{"compound": "monoclinic Ba₂CrPaS₆", "space_group": "P2₁/c, No. 14", "method": "r2SCAN meta-GGA", "elastic constant C11 [GPa]": 109, "elastic constant C12 [GPa]": 60.0, "elastic constant C13 [GPa]": 54.0, "elastic constant C22 [GPa]": 111, "elastic constant C23 [GPa]": 36.3, "elastic constant C33 [GPa]": 128}
{"compound": "rhombohedral In₇Te₁₀", "space_group": "R32, No. 155", "system": "Bi(Te) defect (site 2 of 5), 1-in-20 replacement", "method": "DFT (PBEsol)", "calculated largest energy gap near the Fermi level [eV]": 0.841, "calculated gap between the highest occupied and lowest unoccupied levels [eV]": 0.000}
{"compound": "triclinic C₆H₅K₂NaO₇", "space_group": "P-1, No. 2", "method": "r2SCAN+rVV10", "energy above the convex hull [meV/atom]": 104, "E_coh per atom [eV atom⁻¹]": 4.97, "calculated density [g/cm3]": 2.13}
{"compound": "monoclinic MgCr₂Se₄", "space_group": "C2/m, No. 12", "system": "wavelength: 193", "method": "HSE06 hybrid DFT", "HSE06 refractive index at 193 nm": 2.08, "optical birefringence at a wavelength of 193 nm based on the HSE06 electronic structure": 0.542}
{"compound": "orthorhombic InGa₄AsSb₄(100) surface", "space_group": "Imm2, No. 44", "system": "film 6.5 angstroms in thickness", "method": "HSE06 hybrid DFT", "E_vac − E_VBM [eV]": 5.1}
{"compound": "Mo₃Au gate on a-ZrO₂", "method": "r2SCAN meta-GGA", "remark": "a learned potential made the glass", "electrode work function (WF) after interface cleavage [eV]": 4.271, "ideal work of separation with unrelaxed surfaces [J m⁻²]": 1.839}
{"compound": "SrMn2Sb2", "space_group": "P-3m1", "system": "-1% biaxial strain in the (0001) plane", "method": "HSE06 hybrid DFT", "remark": "not the ground state; doubtful: it relaxed to a cell whose proportions differ from the given one's by over 8%", "lowest zone-centre optic mode frequency (negative when imaginary) [cm^-1]": 65.33}
{"compound": "CoRh4Zn2Ge", "space_group": "P4/mmm", "method": "r2SCAN meta-GGA", "net spin moment [μB per atom]": 0.4}